Calculated properties

rhombohedral CsScTe2 in R-3m by r2SCAN+rVV10 -> unit cell volume (hexagonal axes) 425.3 Å³, number of formula units Z 3, volume per atom 35.44 Å³
tetragonal K2SbNbO6 in P4/mmm by PET-MAD-S 1.6+D3(BJ) (machine-learned potential) -> unit cell volume 125.4 Å³, number of formula units Z 1, volume per atom 12.54 Å³
trigonal VMoN2 in P-3m1 by PET-OMAD-S (machine-learned potential) -> unit cell volume 36.39 Å³, number of formula units Z 1
rhombohedral Sc8As3PS3 in R-3m by DFT-r2SCAN -> unit cell volume (hexagonal axes) 898.6 Å³, number of atoms in the cell 45, volume per atom 19.97 Å³
antiperovskite Cu4N by DFT-PBEsol -> unit cell volume (5 atoms) 55.12 Å³
trigonal PtS2 in P-3m1 by vdW-DF-cx -> unit cell volume 52.71 Å³, number of atoms in the cell 3
InSe in I4/m by r2SCAN+rVV10 -> unit cell volume (32 atoms) 1003 Å³
hexagonal MnSe in P63/mmc by DFT-PBE -> unit cell volume 76.35 Å³, number of formula units Z 2, volume per atom 19.09 Å³
triclinic WOF4 in P-1 by r2SCAN+D4 -> unit cell volume (12 atoms) 173.8 Å³
monoclinic BaSrBi10 in C2/m by DFT-PBEsol -> unit cell volume 786.0 Å³, number of atoms in the cell 24
C15 ZrW2 by DFT-r2SCAN -> unit cell volume 443.3 Å³, number of formula units Z 8
cubic ScPdAuIn in F-43m by DFT-r2SCAN -> unit cell volume 291.8 Å³, number of formula units Z 4, volume per atom 18.24 Å³
cubic Laves phase MgZn2 by MACE-MPA-0 (machine-learned potential) -> unit cell volume 398.1 Å³, number of atoms in the cell 24
ScGa3O6 in R3 by PBE0 -> unit cell volume (hexagonal axes, 30 atoms) 303.6 Å³
Li2TaNbO6 in P4/m by DFT-PBEsol -> unit cell volume 112.7 Å³, number of formula units Z 1
orthorhombic NbZr3C2N2 in Cmmm by PET-OMAD-S (machine-learned potential) -> unit cell volume 189.0 Å³, number of formula units Z 2, volume per atom 11.81 Å³